crystal	space group	theory	result
RbTlPbF4	I4mm	DFT (r2SCAN)	EFG tensor eigenvalue Vzz for Rb -2.34 ×10²¹ V/m²; asymmetry parameter η of the Rb EFG tensor 0.00; absolute value of eQV_zz/h at the rubidium nucleus 7.55 MHz; Rb NQR frequency ν_NQR (highest line) 3.78 MHz; EFG tensor eigenvalue Vzz for Tl -34.1 ×10²¹ V/m²; asymmetry parameter η of the Tl EFG tensor 0.00
Ba3IrO6	Fm-3m	DFT (r2SCAN)	EFG tensor eigenvalue Vzz for O 5.14 ×10²¹ V/m²; asymmetry parameter η of the O EFG tensor 0.04; absolute value of eQV_zz/h at the oxygen nucleus 3.18 MHz; O NQR frequency ν_NQR (highest line) 0.953 MHz
YPdGe3	Cmmm	DFT (r2SCAN)	EFG tensor eigenvalue Vzz for Y 1.28 ×10²¹ V/m²; asymmetry parameter η of the Y EFG tensor 0.02; EFG tensor eigenvalue Vzz for Pd -5.08 ×10²¹ V/m²; asymmetry parameter η of the Pd EFG tensor 0.21; absolute value of eQV_zz/h at the palladium nucleus 81.0 MHz; Pd NQR frequency ν_NQR (highest line) 24.1 MHz
Ca2Pt4Sb3Zn	P-4m2	DFT (r2SCAN)	EFG tensor eigenvalue Vzz for Ca 0.26 ×10²¹ V/m²; asymmetry parameter η of the Ca EFG tensor 0.93; absolute value of eQV_zz/h at the calcium nucleus 0.260 MHz; Ca NQR frequency ν_NQR (highest line) 0.051 MHz; EFG tensor eigenvalue Vzz for Zn 1.63 ×10²¹ V/m²; asymmetry parameter η of the Zn EFG tensor 0.00
SiTi3	Pm-3m	DFT (r2SCAN)	EFG tensor eigenvalue Vzz for Ti -4.32 ×10²¹ V/m²; asymmetry parameter η of the Ti EFG tensor 0.00; absolute value of eQV_zz/h at the titanium nucleus 25.8 MHz; Ti NQR frequency ν_NQR (highest line) 5.53 MHz; EFG tensor eigenvalue Vzz for Si 0.00 ×10²¹ V/m²
trigonal dichromium trisulfide	-	DFT (r2SCAN)	EFG tensor eigenvalue Vzz for S 3.71 ×10²¹ V/m²; asymmetry parameter η of the S EFG tensor 0.33; absolute value of eQV_zz/h at the sulfur nucleus 6.23 MHz; S NQR frequency ν_NQR (highest line) 3.17 MHz
HgCd3Br8	R-3m	r2SCAN+rVV10	EFG tensor eigenvalue Vzz for Cd 0.80 ×10²¹ V/m²; asymmetry parameter η of the Cd EFG tensor 0.51
F5In2Sc	C2/c	DFT (r2SCAN)	EFG tensor eigenvalue Vzz for Sc 2.78 ×10²¹ V/m²; asymmetry parameter η of the Sc EFG tensor 0.64; absolute value of eQV_zz/h at the scandium nucleus 14.8 MHz; Sc NQR frequency ν_NQR (highest line) 3.03 MHz; EFG tensor eigenvalue Vzz for In -7.31 ×10²¹ V/m²; asymmetry parameter η of the In EFG tensor 0.90
Fr3ZnBr5	I4/mcm	r2SCAN+rVV10	EFG tensor eigenvalue Vzz for Zn -0.099 ×10²¹ V/m²; asymmetry parameter η of the Zn EFG tensor 0.00; absolute value of eQV_zz/h at the zinc nucleus 0.291 MHz; Zn NQR frequency ν_NQR (highest line) 0.087 MHz
YAuGa	C2/m	DFT (r2SCAN)	EFG tensor eigenvalue Vzz for Y 0.78 ×10²¹ V/m²; EFG tensor eigenvalue Vzz for Ga 6.66 ×10²¹ V/m²; asymmetry parameter η of the Ga EFG tensor 0.20; absolute value of eQV_zz/h at the gallium nucleus 27.5 MHz; Ga NQR frequency ν_NQR (highest line) 13.9 MHz
Sr6N3ClF2	P-3m1	DFT (r2SCAN)	EFG tensor eigenvalue Vzz for Cl 2.28 ×10²¹ V/m²; asymmetry parameter η of the Cl EFG tensor 0.00; absolute value of eQV_zz/h at the chlorine nucleus 4.50 MHz; Cl NQR frequency ν_NQR (highest line) 2.25 MHz; EFG tensor eigenvalue Vzz for F -1.12 ×10²¹ V/m²; asymmetry parameter η of the F EFG tensor 0.00
DyLiSe2	R-3m	DFT (r2SCAN)	EFG tensor eigenvalue Vzz for Li 0.009 ×10²¹ V/m²; asymmetry parameter η of the Li EFG tensor 0.00; absolute value of eQV_zz/h at the lithium nucleus 0.0089 MHz; Li NQR frequency ν_NQR (highest line) 0.0045 MHz; EFG tensor eigenvalue Vzz for Se -0.35 ×10²¹ V/m²; asymmetry parameter η of the Se EFG tensor 0.00
Ca3Ni6SiB2	R-3m	DFT (r2SCAN)	EFG tensor eigenvalue Vzz for Ni -1.57 ×10²¹ V/m²; asymmetry parameter η of the Ni EFG tensor 0.66; absolute value of eQV_zz/h at the nickel nucleus 6.14 MHz; Ni NQR frequency ν_NQR (highest line) 3.28 MHz; EFG tensor eigenvalue Vzz for Si 1.37 ×10²¹ V/m²; asymmetry parameter η of the Si EFG tensor 0.00
Ni2RuSe4	P-1	DFT (r2SCAN)	EFG tensor eigenvalue Vzz for Ni -4.59 ×10²¹ V/m²; asymmetry parameter η of the Ni EFG tensor 0.69; absolute value of eQV_zz/h at the nickel nucleus 18.0 MHz; Ni NQR frequency ν_NQR (highest line) 9.69 MHz; EFG tensor eigenvalue Vzz for Ru 5.95 ×10²¹ V/m²; asymmetry parameter η of the Ru EFG tensor 0.94
Ga3Ge2RuZr3	P-62m	DFT (r2SCAN)	EFG tensor eigenvalue Vzz for Zr 3.68 ×10²¹ V/m²; asymmetry parameter η of the Zr EFG tensor 0.23; absolute value of eQV_zz/h at the zirconium nucleus 15.7 MHz; Zr NQR frequency ν_NQR (highest line) 4.65 MHz; EFG tensor eigenvalue Vzz for Ru 2.12 ×10²¹ V/m²; asymmetry parameter η of the Ru EFG tensor 0.00
AuLaZn11	C2/m	DFT (r2SCAN)	EFG tensor eigenvalue Vzz for La 4.77 ×10²¹ V/m²; asymmetry parameter η of the La EFG tensor 0.72; absolute value of eQV_zz/h at the lanthanum nucleus 23.7 MHz; La NQR frequency ν_NQR (highest line) 4.81 MHz
CoNiZn6	I4/mmm	DFT (r2SCAN)	EFG tensor eigenvalue Vzz for Co 2.24 ×10²¹ V/m²; asymmetry parameter η of the Co EFG tensor 0.40; absolute value of eQV_zz/h at the cobalt nucleus 22.8 MHz; Co NQR frequency ν_NQR (highest line) 4.80 MHz; EFG tensor eigenvalue Vzz for Ni 1.73 ×10²¹ V/m²; asymmetry parameter η of the Ni EFG tensor 0.08
Cs5Sb2I2	Cmce	r2SCAN+rVV10	EFG tensor eigenvalue Vzz for Sb -31.3 ×10²¹ V/m²; asymmetry parameter η of the Sb EFG tensor 0.77; absolute value of eQV_zz/h at the antimony nucleus 411 MHz; Sb NQR frequency ν_NQR (highest line) 113 MHz; EFG tensor eigenvalue Vzz for I 2.14 ×10²¹ V/m²; asymmetry parameter η of the I EFG tensor 0.16
Ba2O6TeZn	R-3m	DFT (r2SCAN)	EFG tensor eigenvalue Vzz for Zn 1.01 ×10²¹ V/m²; asymmetry parameter η of the Zn EFG tensor 0.00; absolute value of eQV_zz/h at the zinc nucleus 2.99 MHz; Zn NQR frequency ν_NQR (highest line) 0.896 MHz
Cs4K2CuSi2O8	P42/mnm	r2SCAN+U	EFG tensor eigenvalue Vzz for Cs 12.2 ×10²¹ V/m²; asymmetry parameter η of the Cs EFG tensor 0.11; absolute value of eQV_zz/h at the cesium nucleus 1.01 MHz; Cs NQR frequency ν_NQR (highest line) 0.216 MHz; EFG tensor eigenvalue Vzz for K -2.01 ×10²¹ V/m²; asymmetry parameter η of the K EFG tensor 0.31
C22H30CuN4O14S2	P-1	r2SCAN+rVV10	EFG tensor eigenvalue Vzz for Cu -10.4 ×10²¹ V/m²; asymmetry parameter η of the Cu EFG tensor 0.22; absolute value of eQV_zz/h at the copper nucleus 55.2 MHz; Cu NQR frequency ν_NQR (highest line) 27.8 MHz; EFG tensor eigenvalue Vzz for S 0.90 ×10²¹ V/m²; asymmetry parameter η of the S EFG tensor 0.68
Li2PbSnCl8	P-1	r2SCAN+rVV10	EFG tensor eigenvalue Vzz for Sn 10.5 ×10²¹ V/m²; asymmetry parameter η of the Sn EFG tensor 0.43
CrB-type HfNi	-	DFT (r2SCAN)	EFG tensor eigenvalue Vzz for Hf -4.43 ×10²¹ V/m²; asymmetry parameter η of the Hf EFG tensor 0.72; absolute value of eQV_zz/h at the hafnium nucleus 361 MHz; Hf NQR frequency ν_NQR (highest line) 73.2 MHz; EFG tensor eigenvalue Vzz for Ni 5.16 ×10²¹ V/m²; asymmetry parameter η of the Ni EFG tensor 0.41
CuNbO3	Pnma	DFT (r2SCAN)	EFG tensor eigenvalue Vzz for Cu 6.32 ×10²¹ V/m²; asymmetry parameter η of the Cu EFG tensor 0.84; absolute value of eQV_zz/h at the copper nucleus 33.6 MHz; Cu NQR frequency ν_NQR (highest line) 18.7 MHz; EFG tensor eigenvalue Vzz for Nb -3.17 ×10²¹ V/m²; asymmetry parameter η of the Nb EFG tensor 0.62
Ba3Mn2ScO9	P63/mmc	r2SCAN+U	EFG tensor eigenvalue Vzz for Sc 0.81 ×10²¹ V/m²; asymmetry parameter η of the Sc EFG tensor 0.00
NiPtCu	Imm2	DFT (r2SCAN)	EFG tensor eigenvalue Vzz for Ni 2.28 ×10²¹ V/m²; absolute value of eQV_zz/h at the nickel nucleus 8.94 MHz; Ni NQR frequency ν_NQR (highest line) 5.02 MHz; EFG tensor eigenvalue Vzz for Cu 0.74 ×10²¹ V/m²; asymmetry parameter η of the Cu EFG tensor 0.14
Ba2PdPtGa6	R-3m	DFT (r2SCAN)	EFG tensor eigenvalue Vzz for Ga -7.83 ×10²¹ V/m²; asymmetry parameter η of the Ga EFG tensor 0.92; absolute value of eQV_zz/h at the gallium nucleus 32.4 MHz; Ga NQR frequency ν_NQR (highest line) 18.3 MHz
Cl6TlU	C2/m	r2SCAN+U	EFG tensor eigenvalue Vzz for Tl 5.72 ×10²¹ V/m²; asymmetry parameter η of the Tl EFG tensor 0.58
PtZr	Pnma	DFT (r2SCAN)	EFG tensor eigenvalue Vzz for Zr -5.60 ×10²¹ V/m²; asymmetry parameter η of the Zr EFG tensor 0.90; absolute value of eQV_zz/h at the zirconium nucleus 23.8 MHz; Zr NQR frequency ν_NQR (highest line) 6.41 MHz
LaY2Ga	P4/mmm	DFT (r2SCAN)	EFG tensor eigenvalue Vzz for La -1.32 ×10²¹ V/m²; asymmetry parameter η of the La EFG tensor 0.00; absolute value of eQV_zz/h at the lanthanum nucleus 6.57 MHz; La NQR frequency ν_NQR (highest line) 1.41 MHz; EFG tensor eigenvalue Vzz for Y 3.05 ×10²¹ V/m²; asymmetry parameter η of the Y EFG tensor 0.00
BBiPbS4	P21	r2SCAN+rVV10	EFG tensor eigenvalue Vzz for Pb -14.9 ×10²¹ V/m²; asymmetry parameter η of the Pb EFG tensor 0.48; EFG tensor eigenvalue Vzz for Bi -29.3 ×10²¹ V/m²; asymmetry parameter η of the Bi EFG tensor 0.70; absolute value of eQV_zz/h at the bismuth nucleus 299 MHz; Bi NQR frequency ν_NQR (highest line) 47.7 MHz
MnPd3O6	Cmmm	r2SCAN+U	EFG tensor eigenvalue Vzz for Mn 5.16 ×10²¹ V/m²; asymmetry parameter η of the Mn EFG tensor 0.77; absolute value of eQV_zz/h at the manganese nucleus 41.2 MHz; Mn NQR frequency ν_NQR (highest line) 11.3 MHz